Calculated properties

Calculations on In3Se4 in R-3m, No. 166 with PBEsol with the coupling to phonons yield a Sommerfeld coefficient γ of 3.79 mJ/(mol K²). Calculations on EuSn3I8 in R-3m with r²SCAN+rVV10 yield a theoretical least direct gap of 0.41 eV. With Boltzmann equation in PET-OMat, on a structure that the potential relaxed and DFT didn't, we obtain for Sc2NiSb2 in P-4m2, No. 115 (temperature: 300, grain: 50) a mean lattice thermal conductivity at 300 K by the Boltzmann equation in a learned potential of 7.37 W/(m K), a lattice thermal conductivity in its best direction at 300 K by the Boltzmann equation in a learned potential of 7.67 W/(m K), a lattice thermal conductivity in its worst direction at 300 K by the Boltzmann equation in a learned potential of 6.78 W/(m K), a ratio of the best direction's lattice thermal conductivity to the worst's at 300 K by the Boltzmann equation in a learned potential of 1.13, a mean lattice thermal conductivity with one isotope of each element at 300 K by the Boltzmann equation in a learned potential of 7.43 W/(m K) and a mean width of the phonons, as a share of their frequency, at 300 K by the Boltzmann equation in a learned potential of 1.0 %. Calculations on a neutral Se vacancy defect (VSe) in Ac3SbSe3 in C2, No. 5 with r²SCAN+rVV10 yield a change of the net moment by a vacancy of 0.00 μB.